Computed values

Within PET-OMat-S (machine-learned potential), KSbTe2 (space group R-3m) is found to have a unit-cell volume (hexagonal axes) of 439.4 Å³ and a number of atoms in the cell of 12.
Within HSE06, Heusler ZrAu2In (space group Fm-3m) is found to have a unit-cell volume of 309.5 Å³, a number of formula units Z of 4 and a volume per atom of 19.34 Å³.
Within r2SCAN, AgPdTiHf (space group P4mm) is found to have a unit-cell volume of 69.92 Å³, a number of formula units Z of 1 and a volume per atom of 17.48 Å³.
Within r2SCAN+rVV10, Mo7Rb3S14F3 (space group P-6) is found to have a unit-cell volume (Z = 1) of 572.7 Å³ and a volume per atom of 21.21 Å³.
Within r2SCAN+U, nickel cobalt oxide (space group P21/m) is found to have a unit-cell volume of 143.9 Å³ and a number of formula units Z of 2.
Within LDA, carbon diselenide (space group Pbcn) is found to have a unit-cell volume (12 atoms) of 304.4 Å³ and a volume per atom of 25.37 Å³.
Within LDA, GaNi3Si2 (space group P6/mmm) is found to have a unit-cell volume (6 atoms) of 75.18 Å³.
CoFeMg8O10 (space group Cm) was studied in PBE+U, where its unit-cell volume (Z = 2) equals 491.2 Å³.
Within vdW-DF, CuRbSe (space group P-6m2) is found to have a unit-cell volume (3 atoms) of 86.99 Å³.
Within r2SCAN+U, CoNiLiF6 (space group P42nm) is found to have a unit-cell volume of 191.3 Å³, a number of atoms in the cell of 18 and a volume per atom of 10.63 Å³.
IrY4Te3 (space group I4/mmm) was studied in PET-OMAD-S (machine-learned potential), where its unit-cell volume equals 852.9 Å³ and its number of atoms in the cell equals 32.
Be2YbAsP (space group P3m1) was studied in r2SCAN, where its unit-cell volume equals 81.60 Å³ and its number of formula units Z equals 1.